Computed values

tetragonal Rb2CuBr4 (space group #123); r2SCAN+U+rVV10; magnetic moment per formula unit: 0.00 μB